Calculated properties

Calculations on WCrMnGa [F-43m] with r2SCAN yield an E_hull of 207 meV atom⁻¹, a cohesive energy of 4.29 eV atom⁻¹, a density of states at the Fermi level of 0.77 per eV per atom, a bare Sommerfeld coefficient of 7.24 mJ/(mol K²), a D_calc of 11.46 g cm⁻³ and a ΔEf with SOC of 0.098 eV atom⁻¹.

Calculations on Ba2AlSbAs [P21/m] with r²SCAN+rVV10 yield an E_hull of 121 meV atom⁻¹, a cohesive energy of 3.83 eV atom⁻¹, a density of states at the Fermi level of 0.36 per eV per atom, a bare Sommerfeld coefficient of 4.25 mJ/(mol K²), a D_calc of 4.73 g cm⁻³ and a ΔEf with SOC of -1.017 eV atom⁻¹.

Calculations on Mn5Pt6Al [Cmmm] with r2SCAN yield an E_hull of 20 meV atom⁻¹, a cohesive energy of 5.28 eV atom⁻¹, a density of states at the Fermi level of 0.26 per eV per atom, a bare Sommerfeld coefficient of 7.2 mJ/(mol K²), a D_calc of 13.85 g cm⁻³ and a ΔEf with SOC of -0.773 eV atom⁻¹.

Calculations on RbCu2F4 [I41/a] with r2SCAN yield an E_hull of 99 meV atom⁻¹, a cohesive energy of 3.71 eV atom⁻¹, a density of states at the Fermi level of 0.45 per eV per atom, a bare Sommerfeld coefficient of 7.42 mJ/(mol K²) and a D_calc of 4.45 g cm⁻³.

Calculations on θ-copper dialuminide (CuAl2) with r²SCAN+rVV10, harmonic, at constant volume yield an isochoric heat capacity at 298 K from r2SCAN harmonic lattice dynamics of 68.1 J/(mol K). Experimentally, it has a heat capacity of 73.56 J/(mol K) (290 to 373 K, mean over 17-100 C).

With r2SCAN, we obtain for Ta6Ru5Pt [Immm] an E_hull of 92 meV atom⁻¹, a cohesive energy of 7.46 eV atom⁻¹, a density of states at the Fermi level of 0.82 per eV per atom, a bare Sommerfeld coefficient of 23.0 mJ/(mol K²), a D_calc of 15.61 g cm⁻³ and a ΔEf with SOC of -0.388 eV atom⁻¹.

With PBEsol+DMFT, we obtain for Zr6IrCo [I4/mmm] a Sommerfeld coefficient γ of 46.088 mJ/(mol K²).

With r2SCAN, we obtain for YbMn2Ge2 [I4/mmm] an E_hull of 0.0 meV atom⁻¹, a cohesive energy of 3.80 eV atom⁻¹, a density of states at the Fermi level of 0.48 per eV per atom, a bare Sommerfeld coefficient of 5.70 mJ/(mol K²), a D_calc of 7.81 g cm⁻³ and a ΔEf with SOC of -0.554 eV atom⁻¹.

Calculations on LiPrGe [P-62m] with r2SCAN yield an E_hull of 0.0 meV atom⁻¹, a density of states at the Fermi level of 0.02 per eV per atom, a bare Sommerfeld coefficient of 0.15 mJ/(mol K²) and a D_calc of 5.32 g cm⁻³.

With r2SCAN, we obtain for YCo2Zn3 [Imma] an E_hull of 83 meV atom⁻¹, a cohesive energy of 3.19 eV atom⁻¹, a density of states at the Fermi level of 0.44 per eV per atom, a bare Sommerfeld coefficient of 6.18 mJ/(mol K²) and a D_calc of 7.25 g cm⁻³.

With PBEsol+DMFT, we obtain for a film with its surfaces parallel to the (100) planes of TiAu (ca. 14 Å thick) a Sommerfeld coefficient γ of 12.080 mJ/(mol K²).

Calculations on SrNi2P2 [I4/mmm] (ε_biax = -1.2% in the (110) plane) with PBEsol+DMFT yield a Sommerfeld coefficient γ of 7.900 mJ/(mol K²).

With r2SCAN, we obtain for Y5Ir4Au [P4/mmm] an E_hull of 0.0 meV atom⁻¹, a cohesive energy of 6.14 eV atom⁻¹, a density of states at the Fermi level of 0.28 per eV per atom, a bare Sommerfeld coefficient of 6.7 mJ/(mol K²), a D_calc of 11.38 g cm⁻³ and a ΔEf with SOC of -0.869 eV atom⁻¹.

Calculations on amorphous Si60B40 oxide with r²SCAN+rVV10 (remark: a learned potential made the glass) yield a vibrational entropy (300 K) of 1.67 k_B per atom and a vibrational zero-point energy of 114 meV atom⁻¹.

Calculations on Pd9Cu2Bi [P4/mmm] with r2SCAN yield an E_hull of 33 meV atom⁻¹, a cohesive energy of 4.02 eV atom⁻¹, a density of states at the Fermi level of 0.85 per eV per atom, a bare Sommerfeld coefficient of 24.0 mJ/(mol K²), a D_calc of 11.8 g cm⁻³ and a ΔEf with SOC of -0.089 eV atom⁻¹.

Calculations on thallium indium disulfide-III (TlInS2) [P63/mmc] with r2SCAN yield a CV at 50 K of 42.0 J/(mol K), a CV at 100 K of 69.2 J/(mol K), a CV at 200 K of 89.6 J/(mol K), a CV at 298 K of 94.8 J/(mol K), a CV at 600 K of 98.4 J/(mol K) and a CV at 1000 K of 99.2 J/(mol K).